* LaScO$_{3}$(100) (orthorhombic perovskite type) with a CuPd(110) overlayer: r²SCAN+rVV10 interface distance d$_{int}$ 2.02 angstrom
* RuAl(110) on HfO2(110) (polar orthorhombic hafnia structure): r²SCAN+rVV10 interface distance d$_{int}$ 2.10 angstrom
* NaF(001) (rock salt type) with a Ga(010) overlayer: r²SCAN+rVV10 interface distance d$_{int}$ 3.38 angstrom
* Zr-ended SrZrO$_{3}$(010) (orthorhombic perovskite type) with a RuAl(110) overlayer: r²SCAN+rVV10 interface distance d$_{int}$ 1.62 angstrom
* ZrO2-ended BaZrO$_{3}$(001) (cubic perovskite type) with a Ni(111) overlayer: r²SCAN+rVV10 interface distance d$_{int}$ 2.19 angstrom
* VC(110) (rock salt type) with a Cu(111) overlayer: r²SCAN+rVV10 interface distance d$_{int}$ 1.85 angstrom
* SiO$_{2}$(111) (α-cristobalite structure) with a Ni(001) overlayer: r²SCAN+rVV10 interface distance d$_{int}$ 1.69 angstrom